DFT results

r²SCAN gives La2InSi2 (lanthanum indium silicide) [Pbam, #55] an average interband ε₂ between 800 and 2500 nm of 32.
r²SCAN predicts that a dilute Si dopant in Pd16S7 (palladium sulfide) [I-43m, #217] (remark: it replaces S; with a chemical potential of -0.89 eV for the replaced atom) has an E_sol relative to the pure solute element of -1.00 eV.